DFT results

At the r2SCAN meta-GGA level, C3TiZr3 (R3m) shows a cell volume (hexagonal axes) of 299.4 Å³ and a number of formula units Z of 3. According to DFT (PBEsol), CuRhZn4 (C2/m) has a volume of the unit cell of 156.5 Å³ and a number of formula units Z of 2. At the DFT (PBEsol) level, Cu2GeMnSe3Te (Cm) shows a cell volume of 364.6 Å³, a number of formula units Z of 2 and a volume per atom of 22.79 Å³. At the PET-MAD-S 1.6 (machine-learned potential) level, NbW2 (I4/mmm) shows a unit cell volume of 99.85 Å³ and a number of formula units Z of 2. According to r2SCAN meta-GGA, Hg2Mg2S5Zn (I-4m2) has a unit-cell volume of 465.2 Å³, a number of atoms in the cell of 20 and a volume per atom of 23.26 Å³. At the PBE+D3(BJ) level, Mo2SSe3 (P-6m2) shows a cell volume of 229.0 Å³ and a number of formula units Z of 2. According to DFT (PBE), MgZn(TeO3)2 (R3) has a cell volume V (hexagonal axes) of 528.3 Å³ and a number of atoms in the cell of 30. According to r2SCAN+U+rVV10, nickel dinitrate (Ni(NO3)2) (P21/c) has a unit cell volume of 366.8 Å³ and a number of formula units Z of 4. According to DFT (PBEsol), Li (Fm-3m) has a conventional cell volume (4 atoms) of 80.87 Å³. According to r2SCAN meta-GGA, Al5MgNiRh (P31m) has a cell volume (Z = 3) of 359.3 Å³. At the r2SCAN+rVV10 level, Ac4C2Ca5 (Immm) shows a unit cell volume of 855.6 Å³, a number of atoms in the cell of 22 and a volume per atom of 38.89 Å³. At the r2SCAN meta-GGA level, Li4Rh (I4/mmm) shows a volume of the unit cell (10 atoms) of 142.7 Å³ and a volume per atom of 14.27 Å³. At the DFT (PBE) level, NdRbSe2 (R-3m) shows a unit cell volume (hexagonal axes) of 399.6 Å³ and a number of formula units Z of 3. At the SevenNet-l3i5 (machine-learned potential) level, NbO6Sn2Ti (P4/mmm) shows a unit cell volume (Z = 1) of 130.9 Å³. According to MACE-MPA-0 (machine-learned potential), As2Fe3P2RuY2 (C2) has a unit cell volume of 304.6 Å³ and a number of atoms in the cell of 20. At the HSE06 hybrid DFT level, Ag2GaGeO6Y (C2) shows a cell volume V (Z = 2) of 312.5 Å³. At the r2SCAN meta-GGA level, Hf2NiPt (Pmn21) shows a unit cell volume (Z = 2) of 139.4 Å³. At the rev-vdW-DF2 level, anatase TiO2 (I41/amd) shows a unit cell volume (Z = 4) of 138.1 Å³. According to HSE06 hybrid DFT, Y2AlSiSe4 (P-3m1) has a cell volume V (Z = 2) of 455.0 Å³. At the PET-MAD-S 1.6 (machine-learned potential) level, AlPbPd2 (P21/c) shows a unit cell volume (Z = 4) of 294.3 Å³. According to MACE-MPA-0 (machine-learned potential), D019 InNi3 has a cell volume V of 104.3 Å³ and a number of formula units Z of 2. According to DFT (PBE), Mn4SSi3 (R3) has a volume of the unit cell (hexagonal axes, Z = 3) of 275.8 Å³ and a volume per atom of 11.49 Å³. At the DFT (PBEsol) level, C15 Co2Hf (Fd-3m) shows a unit-cell volume (24 atoms) of 310.8 Å³. According to r2SCAN+D3(BJ), Cl2INa (P63/mmc) has a conventional cell volume of 247.7 Å³ and a number of formula units Z of 2.